DFT results

When LaNiZnSn2 (P4/nmm) is calculated with r2SCAN, the electron–phonon coupling constant λ is 0.33, the relative contribution of the three lowest phonon branches to λ is 27 %, the critical temperature for superconductivity is 0.00 K, the Tc^aniso is 0.00 K, the electronic heat capacity coefficient renormalised by electron-phonon coupling is 5.7 mJ/(K² mol of formula units) and the D(EF) including both spins is 0.36 per eV per atom.

We ran r²SCAN with HSE06 band edges on a vacancy on the Ca sublattice in dolomite calcium magnesium carbonate (R-3) and found that its double acceptor level (-2/-1) above Ev is 2.76 eV and its double acceptor level (-2/-1) below Ec is 4.45 eV.

When Cs3Sn2Br9 (P-3m1) is calculated with r²SCAN+rVV10, the density of states at the Fermi energy including spin-orbit interaction is 0.02 per eV per atom.

When the (010) surface of NbCuSn (Pnma) (7.8 Å film) is calculated with r2SCAN, the workfunction is 4.25 eV.